DFT results

compound	space group	functional	result
titanite-type CaSi2O5	-	DFT-HSE06	computed band gap 6.96 eV
CaZn3Si2	#12	DFT-r2SCAN	unscreened plasma energy of free electrons 3.02 eV; least unscreened plasma energy over polarisations 2.51 eV; lowest plasmon 14.32 eV; sunlight absorbed by an opaque piece 46 %; daylight through a 10 nm film 17 %; width of hyperbolic range 0.00 eV
HfAu	#129	DFT-r2SCAN	field gradient Vzz (Hf) 11.7 ×10²¹ V/m²; field gradient's asymmetry (Hf) 0.00; quadrupole coupling size (Hf) 953 MHz; highest NQR line (Hf) 204 MHz
Sc6In3Al	#11	DFT-r2SCAN	nearest neighbours (Sc–Al) 2.87 Å; nearest neighbours (Sc–In) 2.95 Å; nearest neighbours (Sc–Sc) 3.11 Å
BiGaO3 (010) [Pcca] on top of 4H SiC (11-20)	-	r2SCAN+rVV10	work of separation 1.21 J/m²; shortest distance across 1.72 Å; interface dipole -2.24 eV
Pd3Ag4Au4	Immm	DFT-r2SCAN	mean interband ε2 from 800 to 2500 nm 18
La2Pd3PtAl4	#115	DFT-r2SCAN	mean Bader charge (La) 1.57 e; mean Bader charge (Pd) -2.23 e; mean Bader charge (Pt) -2.28 e; mean Bader charge (Al) 1.46 e
BaS3 (001) [P-421m] on top of SrSiO3 (10-1) [C2/c]	-	r2SCAN+rVV10	work of separation 0.724 J/m²; shortest distance across 2.78 Å; interface dipole 1.53 eV
C12H10Mn2N4O10	#14	DFT-HSE06	computed least direct gap 3.16 eV
MgCdSe2	#160	r2SCAN+rVV10 shifted to the HSE06 gap	refractive index at long wavelengths 2.27; electronic permittivity 5.16; refractive index at 589 nm 2.44; birefringence at long wavelengths 0.000; birefringence at 589 nm 0.029; onset of direct absorption at 1 per μm 2.35 eV
Ba2AlBiAs	#11	r2SCAN+rVV10	electrons per atom (filled shells, Ba 5p) 6.0; band centre from the Fermi level (filled shells, Ba 5p) -14.13 eV; electrons per atom (filled shells, Al 3p) 2.4; electrons per atom (filled shells, Bi 6s) 1.7; band centre from the Fermi level (filled shells, Bi 6s) -11.26 eV; electrons per atom (filled shells, Bi 6p) 4.1
YbCuAs2	P4/nmm	DFT-r2SCAN	field gradient Vzz (Cu) 1.19 ×10²¹ V/m²; field gradient's asymmetry (Cu) 0.00; quadrupole coupling size (Cu) 6.35 MHz; highest NQR line (Cu) 3.17 MHz